Simulation summary

CsKS [Pnma] by r2SCAN+rVV10 → unsigned quadrupole coupling constant (QCC) of K 1.13 MHz, highest pure quadrupole resonance frequency of potassium 0.599 MHz, S-site V_zz 0.34 ×10²¹ V/m², S-site field-gradient asymmetry parameter 0.34, unsigned quadrupole coupling constant (QCC) of S 0.578 MHz, highest pure quadrupole resonance frequency of sulfur 0.295 MHz
RbSrMgI5 [C2/c] by r2SCAN+rVV10 → unsigned quadrupole coupling constant (QCC) of Sr 34.9 MHz, highest pure quadrupole resonance frequency of strontium 5.80 MHz, Mg-site V_zz -0.41 ×10²¹ V/m², Mg-site field-gradient asymmetry parameter 0.51, unsigned quadrupole coupling constant (QCC) of Mg 1.97 MHz, highest pure quadrupole resonance frequency of magnesium 0.564 MHz
RbK₂BiSe₃ [P2₁3] by r2SCAN+rVV10 → unsigned quadrupole coupling constant (QCC) of Bi 315 MHz, highest pure quadrupole resonance frequency of bismuth 52.5 MHz, Se-site V_zz 31.7 ×10²¹ V/m², Se-site field-gradient asymmetry parameter 0.08
Ba₂ZnN [Pnma] by r2SCAN+rVV10 → unsigned quadrupole coupling constant (QCC) of N 0.680 MHz, highest pure quadrupole resonance frequency of nitrogen 0.669 MHz
CaTi(SO₄)₃ [R3c] by r²SCAN → unsigned quadrupole coupling constant (QCC) of Ti 5.63 MHz, highest pure quadrupole resonance frequency of titanium 1.21 MHz, S-site V_zz -4.08 ×10²¹ V/m², S-site field-gradient asymmetry parameter 0.35, unsigned quadrupole coupling constant (QCC) of S 6.85 MHz, highest pure quadrupole resonance frequency of sulfur 3.50 MHz
Na₂GeTeO₆ [P3̄1c] by r²SCAN → unsigned quadrupole coupling constant (QCC) of O 6.60 MHz, highest pure quadrupole resonance frequency of oxygen 1.82 MHz
Ba₂AlSbTe₅ [Pnma] by r2SCAN+rVV10 → unsigned quadrupole coupling constant (QCC) of Al 3.56 MHz, highest pure quadrupole resonance frequency of aluminum 0.973 MHz, Sb-site V_zz -14.8 ×10²¹ V/m², Sb-site field-gradient asymmetry parameter 0.42, unsigned quadrupole coupling constant (QCC) of Sb 195 MHz, highest pure quadrupole resonance frequency of antimony 56.6 MHz
Tc₂Al [I4/mmm] by r²SCAN → unsigned quadrupole coupling constant (QCC) of Al 2.02 MHz, highest pure quadrupole resonance frequency of aluminum 0.605 MHz
ScZnAl [P6₃/mmc] by r²SCAN → unsigned quadrupole coupling constant (QCC) of Zn 12.9 MHz, highest pure quadrupole resonance frequency of zinc 3.87 MHz, Al-site V_zz 2.76 ×10²¹ V/m², Al-site field-gradient asymmetry parameter 0.00, unsigned quadrupole coupling constant (QCC) of Al 9.77 MHz, highest pure quadrupole resonance frequency of aluminum 2.93 MHz
Mg3NiCu2 [Cmmm] by r²SCAN → unsigned quadrupole coupling constant (QCC) of Cu 3.58 MHz, highest pure quadrupole resonance frequency of copper 1.79 MHz
Hf₂PdSi₂ [P4/mbm] by r²SCAN → unsigned quadrupole coupling constant (QCC) of Pd 69.2 MHz, highest pure quadrupole resonance frequency of palladium 20.8 MHz, Si-site V_zz -2.14 ×10²¹ V/m², Si-site field-gradient asymmetry parameter 0.25
Ni₁₄CuIn [Amm2] by r²SCAN → unsigned quadrupole coupling constant (QCC) of In 61.8 MHz, highest pure quadrupole resonance frequency of indium 10.3 MHz
Ca₈Pd₂Ga [Cm] by r²SCAN → unsigned quadrupole coupling constant (QCC) of Ga 10.8 MHz, highest pure quadrupole resonance frequency of gallium 5.70 MHz
Li₂Sr₄Si₄ON₈ [P4/mnc] by r²SCAN → unsigned quadrupole coupling constant (QCC) of Sr 38.7 MHz, highest pure quadrupole resonance frequency of strontium 6.16 MHz, Si-site V_zz 1.37 ×10²¹ V/m², Si-site field-gradient asymmetry parameter 0.62, O-site V_zz -1.76 ×10²¹ V/m², O-site field-gradient asymmetry parameter 0.00
Ca2LaRuC4 [C2/m] by r²SCAN → unsigned quadrupole coupling constant (QCC) of La 126 MHz, highest pure quadrupole resonance frequency of lanthanum 26.0 MHz, Ru-site V_zz -22.8 ×10²¹ V/m², Ru-site field-gradient asymmetry parameter 0.11, unsigned quadrupole coupling constant (QCC) of Ru 254 MHz, highest pure quadrupole resonance frequency of ruthenium 76.0 MHz
Cs₂UCl₆ [P3̄m1] by r2SCAN+U → unsigned quadrupole coupling constant (QCC) of Cl 6.95 MHz, highest pure quadrupole resonance frequency of chlorine 3.53 MHz